Zn6As3P (space group R-3m) by GGA-PBEsol => cell volume V (hexagonal axes, 30 atoms) 580.6 Å³
sylvanite (AuAgTe4) by MACE-MPA-0 (machine-learned potential) => cell volume V 355.4 Å³, number of atoms in the cell 12, volume per atom 29.62 Å³
titanium molybdenum nitride (TiMoN2) (space group P6_3/mmc) by r²SCAN => cell volume 77.84 Å³, number of formula units Z 2
cubic perovskite MgRbF3 (space group Pm-3m) by PET-MAD-S 1.6+D3(BJ) (machine-learned potential) => cell volume 65.80 Å³, number of formula units Z 1
La-Pd-Ga compound LaPdGa (space group P-6m2) by MACE-MPA-0 (machine-learned potential) => cell volume V (Z = 1) 69.57 Å³
Cs8Co2S6Br3 (space group P1) by r2SCAN+rVV10 => unit cell volume 670.3 Å³, number of formula units Z 1, volume per atom 35.28 Å³
ZrGe2 (space group Cmcm) by r²SCAN => unit cell volume 219.1 Å³, number of atoms in the cell 12
calcium manganese fluoride (CaMnF5) (space group C2/c) by r2SCAN+U => unit cell volume 406.0 Å³, number of formula units Z 4